{"formula": "YSeO3F", "sg": "P21/m", "xc": "PET-MAD-S 1.6 (machine-learned potential)", "unit cell volume [Å³]": 200.9, "number of atoms in the cell": 12}
{"formula": "BaPb2Sb2As2", "sg": "R-3m", "xc": "r2SCAN", "conventional cell volume (hexagonal axes, Z = 3) [Å³]": 680.8}
{"formula": "SrTiV3O10", "sg": "P-1", "xc": "r2SCAN+U", "cell volume V [Å³]": 391.8, "number of formula units Z": 2}
{"formula": "niobium dioxyfluoride", "sg": "Pma2", "xc": "r2SCAN", "unit cell volume [Å³]": 120.4, "number of formula units Z": 2}
{"formula": "HfSe", "sg": "P-6m2", "xc": "r2SCAN", "unit-cell volume (Z = 1) [Å³]": 38.66, "volume per atom [Å³]": 19.33}
{"formula": "sodium trititanate", "sg": "P21/m", "xc": "r2SCAN", "volume of the unit cell [Å³]": 289.4, "number of formula units Z": 2}
{"formula": "PbZrP2O8", "sg": "C2/m", "xc": "r2SCAN", "unit cell volume [Å³]": 340.5, "number of formula units Z": 2}
{"formula": "Ta7Nb6Te26", "sg": "R-3c", "xc": "r2SCAN+D4", "volume of the unit cell (hexagonal axes) [Å³]": 6756, "number of formula units Z": 6}